TaCu in #166, (11-20) facet, thickness t = 9.7 Å; RPBE (remark: doubtful: it includes the strain energy of another functional's geometry); specific surface energy: 1.7 J/m2
MnIrSi in #62, (010) facet, thickness t = 3.9 Å; PET-OMat-S (machine-learned potential); specific surface energy: 2.1 J/m2
β-silver telluride, (010) facet, thickness t = 6.6 Å; r2SCAN+D4 (remark: doubtful: it includes the strain energy of another functional's geometry); specific surface energy: 0.4 J/m2
AcPd₂In in #62, (100) facet; r²SCAN; specific surface energy: 1.0 J/m2
LuIr₂Ge₂ in #139, (103) facet; r2SCAN+rVV10; specific surface energy: 1.5 J/m2
ScAlN2 in P3m1, (11-20) surface, 5.0 Å film; PET-OMAD-S (machine-learned potential); specific surface energy: 1.7 J/m2
rock-salt thorium monoselenide, (100) facet; r²SCAN; specific surface energy: 0.8 J/m2
B2 CoFe in #221, (110) facet, thickness t = 8.0 Å; GGA-PBE; specific surface energy: 2.3 J/m2